First-principles data

[r²SCAN] Ca4Pd5P5 (space group Cmcm): ρ × λ (worst axis) = 40.1 ×10⁻¹⁶ Ω m²
[r²SCAN] Ni₃Sn (space group P6₃/mmc, hexagonal): ρ × λ (worst axis) = 19.4 ×10⁻¹⁶ Ω m²
[r²SCAN] Mn₅Ga (space group Cmmm, orthorhombic): ρ × λ (worst axis) = 27.4 ×10⁻¹⁶ Ω m²
[r²SCAN] ScFeRu₂C (space group P4/mmm, tetragonal): ρ × λ (worst axis) = 31.8 ×10⁻¹⁶ Ω m²
[r²SCAN] SrPt3Sb2 (space group C2/m): ρ × λ (worst axis) = 37.2 ×10⁻¹⁶ Ω m²
[r²SCAN] La₄Ni₂Hg₃ (space group P2/m, monoclinic): ρ × λ (worst axis) = 24.8 ×10⁻¹⁶ Ω m²
[r²SCAN] Co₂MoAl (space group P4/mmm, tetragonal): ρ × λ (worst axis) = 18.8 ×10⁻¹⁶ Ω m²
[r²SCAN] Nb₁₂PtAu₃ (space group Pmmm, orthorhombic): ρ × λ (worst axis) = 15.2 ×10⁻¹⁶ Ω m²
[r²SCAN] Pd₃Ga (space group P4/mbm, tetragonal): ρ × λ (worst axis) = 14.1 ×10⁻¹⁶ Ω m²
[r²SCAN] LaNiRhGaSn (space group P4/nmm, tetragonal): ρ × λ (worst axis) = 21.5 ×10⁻¹⁶ Ω m²
[r²SCAN] Ti₁₃Co₈Al₉ (space group R3m, rhombohedral): ρ × λ (worst axis) = 89.9 ×10⁻¹⁶ Ω m², degree of transport spin polarisation = -14 %
[r²SCAN] CaCd₂ (space group Imma, orthorhombic): ρ × λ (worst axis) = 16.2 ×10⁻¹⁶ Ω m²
[r²SCAN] La₃Ni₂Cu₂Si₄ (space group Immm, orthorhombic): ρ × λ (worst axis) = 29.5 ×10⁻¹⁶ Ω m²
[r²SCAN] CaRu₂GaC (space group Cmcm, orthorhombic): ρ × λ (worst axis) = 38.3 ×10⁻¹⁶ Ω m²
[r²SCAN] TmAgSi (space group P6̄2m, hexagonal): ρ × λ (worst axis) = 116 ×10⁻¹⁶ Ω m²
[r²SCAN] SrScPd₂Al (space group I4̄m2, tetragonal): ρ × λ (worst axis) = 18.1 ×10⁻¹⁶ Ω m²
[r²SCAN] Sc₄Nb₂Ge₃C₃ (space group C2/c, monoclinic): ρ × λ (worst axis) = 54.8 ×10⁻¹⁶ Ω m²
[r²SCAN] Y₃Mg₃PtCuZn (space group P6̄, hexagonal): ρ × λ (worst axis) = 22.4 ×10⁻¹⁶ Ω m²
[r²SCAN] PdAg₂F (space group P6̄m2, hexagonal): ρ × λ (worst axis) = 80.6 ×10⁻¹⁶ Ω m²
[r2SCAN+rVV10] Sn3Sb2Te (space group Fddd): ρ × λ (worst axis) = 12.1 ×10⁻¹⁶ Ω m²
[r²SCAN] NiRh₃Pt₁₂ (space group P4/mmm, tetragonal): ρ × λ (worst axis) = 8.23 ×10⁻¹⁶ Ω m², degree of transport spin polarisation = -3 %
[r²SCAN] TiAsSe (space group Immm, orthorhombic): ρ × λ (worst axis) = 212 ×10⁻¹⁶ Ω m²
[r²SCAN] Ca₂Au₉Zn₂Sn (space group C222, orthorhombic): ρ × λ (worst axis) = 23.4 ×10⁻¹⁶ Ω m²
[r²SCAN] RaNiH₄ (space group Cmcm, orthorhombic): ρ × λ (worst axis) = 403 ×10⁻¹⁶ Ω m²